{"compound": "ScRh3H4", "space_group": "Pm-3m", "method": "DFT (r2SCAN)", "total magnetic moment [μB/formula unit]": 0.00}
{"compound": "ThSe2Cl2", "space_group": "P-1", "method": "r2SCAN+rVV10", "total magnetic moment [μB/formula unit]": 0.00}
{"compound": "Sr2RhF8", "space_group": "C2/m", "method": "DFT (r2SCAN)", "total magnetic moment [μB/formula unit]": 0.00}
{"compound": "Sc4FeZn", "space_group": "C2/c", "method": "DFT (r2SCAN)", "total magnetic moment [μB/formula unit]": 0.00}
{"compound": "Sr2Cu(BO3)2", "space_group": "P21/c", "method": "DFT (r2SCAN)", "remark": "the magnetic order is undecided", "total magnetic moment [μB/formula unit]": 1.00}
{"compound": "CeV4O12", "space_group": "Pbcn", "method": "DFT (r2SCAN)", "total magnetic moment [μB/formula unit]": 0.00}
{"compound": "LiMnSnS4", "space_group": "P4122", "method": "DFT (r2SCAN)", "total magnetic moment [μB/formula unit]": 0.00}
{"compound": "MnAu5", "space_group": "Cmmm", "method": "DFT (r2SCAN)", "remark": "other calculations of this phase find no net moment", "total magnetic moment [μB/formula unit]": 4.57}
{"compound": "Na2TiNiH6", "space_group": "P4mm", "method": "r2SCAN+rVV10", "total magnetic moment [μB/formula unit]": 0.00}
{"compound": "CsBiScF7", "space_group": "Cmcm", "method": "hybrid DFT (HSE06)", "total magnetic moment [μB/formula unit]": 0.00}
{"compound": "VCuGe2", "space_group": "P4/nmm", "method": "DFT (r2SCAN)", "total magnetic moment [μB/formula unit]": 0.00}
{"compound": "KC4O3N2H4I", "space_group": "P21/c", "method": "DFT (r2SCAN)", "total magnetic moment [μB/formula unit]": 0.00}
{"compound": "C-type yttria", "method": "r2SCAN+U", "total magnetic moment [μB/formula unit]": 0.00}
{"compound": "layered lithium chromium oxide", "space_group": "R-3m", "method": "r2SCAN+U", "total magnetic moment [μB/formula unit]": 0.00}
{"compound": "gadolinium antimonide", "space_group": "I4/mmm", "method": "revPBE", "total magnetic moment [μB/formula unit]": 0.00}
{"compound": "NiGeWO6", "space_group": "Pnc2", "method": "r2SCAN+U", "total magnetic moment [μB/formula unit]": 0.00}